HSE06 predicts that Ta3Mo5 [No. 44] (at 8 GPa) has a V/N of 16 Å3/atom. r2SCAN predicts that VFeAu [No. 107] has a shortest V–Fe distance of 2.54 Å and a shortest Fe–Au distance of 2.73 Å. r2SCAN gives Na3Tl3IrO8 [No. 166] an Ir magnetic moment of 0.52 μB. r2SCAN predicts that a (321)-oriented surface of TiMo7 [No. 229] has a surface energy γ of 3.2 J/m^2. r2SCAN0 predicts that Rb2MnCl5Br [No. 107] has a largest atomic spin magnetic moment of 3.407 μB. r2SCAN+rVV10 with HSE06 band edges predicts that orthorhombic molybdenum trioxide (100)/cubic mercuric fluoride (110) has a valence band lineup (MoO3 measured from HgF2) of -1.67 eV and a conduction band lineup (MoO3 measured from HgF2) of -0.956 eV. r2SCAN+rVV10 gives AuAlTe2 [No. 72] a modulus of elasticity in shear of 15 GPa and an elastic modulus of 37 GPa. r2SCAN+rVV10 predicts that La4ZrP5 [No. 79] has a second-order elastic constant C11 of 187 GPa, a second-order elastic constant C12 of 47.8 GPa, a second-order elastic constant C13 of 28.6 GPa, a second-order elastic constant C33 of 160 GPa, a second-order elastic constant C44 of 37.9 GPa and a second-order elastic constant C66 of 56.4 GPa. r2SCAN with HSE06 band edges predicts that silicon on the aluminum site (Si_Al) in LaAlO3 [No. 63] (site 8g at 0.13 0.79 0.25, in the growth that favours it most) (remark: further charges may be stable) has a midgap formation energy of -1.25 eV. r2SCAN predicts that Y3Cu2Zn9 [No. 71] has a 400–700 nm absorption cross section per volume of a sphere in water in the small-particle limit of 21 μm²/μm³ and a 700–1350 nm absorption cross section per volume of a sphere in water in the small-particle limit of 4.0 μm²/μm³. r2SCAN predicts that Na6Sn2S7 [No. 15] has an E_f of -1.1 eV atom⁻¹. LDA predicts that Sc2SbBi [P63/mmc] has an incompressibility of 73 GPa.